compound, space group, case, functional, result
monoclinic hafnium niobium carbide (HfNb₃C₄), "C2/m, monoclinic", -, r²SCAN, phonon-limited resistivity at 300 K along the best direction 26.98 μΩ cm; ratio of the highest to the lowest resistivity by direction 1.08; phonon-limited resistivity at 77 K by Ziman's formula in r2SCAN 3.29 μΩ cm; rise of the phonon-limited resistivity with temperature at 300 K in r2SCAN 0.420 % per K; Drude lifetime of the electrons at 300 K in r2SCAN 5.0 fs; plasma energy in r2SCAN 5.86 eV
tetragonal Y₄AsSe₃, "P4/mmm, tetragonal", spin-orbit: if heavy, r²SCAN, "phonon-limited resistivity at 300 K along the best direction 28.18 μΩ cm; ratio of the highest to the lowest resistivity by direction 1.12; phonon-limited resistivity at 77 K by Ziman's formula in r2SCAN, with any correction for spin-orbit coupling 5.88 μΩ cm; rise of the phonon-limited resistivity with temperature at 300 K in r2SCAN, with any correction for spin-orbit coupling 0.348 % per K; Drude lifetime of the electrons at 300 K in r2SCAN, with any correction for spin-orbit coupling 5.3 fs; plasma energy in r2SCAN, with any correction for spin-orbit coupling 5.51 eV"
tetragonal FeCo₈ intermetallic, "I4/mmm, tetragonal", -, GGA-PBEsol, phonon-limited resistivity at 300 K along the best direction 2.38 μΩ cm; mean spin polarisation of a current that phonons alone scatter 93 %; size of the mean spin polarisation of a current that phonons alone scatter 93 %; largest spin polarisation along any direction of a current that phonons alone scatter 94 %
tetragonal Ni₂Cu₃Zn₄Ga intermetallic, "P4/mmm, tetragonal", spin-orbit: if heavy, r²SCAN, "phonon-limited resistivity at 300 K along the best direction 6.09 μΩ cm; ratio of the highest to the lowest resistivity by direction 1.27; phonon-limited resistivity at 77 K by Ziman's formula in r2SCAN, with any correction for spin-orbit coupling 1.21 μΩ cm; rise of the phonon-limited resistivity with temperature at 300 K in r2SCAN, with any correction for spin-orbit coupling 0.353 % per K; Drude lifetime of the electrons at 300 K in r2SCAN, with any correction for spin-orbit coupling 12.0 fs; plasma energy in r2SCAN, with any correction for spin-orbit coupling 7.90 eV"
monoclinic Ni₆Zn₅Al intermetallic, "P2/m, monoclinic", -, GGA-PBEsol, phonon-limited resistivity at 300 K along the best direction 2.93 μΩ cm; ratio of the highest to the lowest resistivity by direction 2.03; phonon-limited resistivity at 77 K by Ziman's formula 0.64 μΩ cm; rise of the phonon-limited resistivity with temperature at 300 K 0.367 % per K; Drude lifetime of the electrons at 300 K 29.4 fs; plasma energy in PBEsol 6.16 eV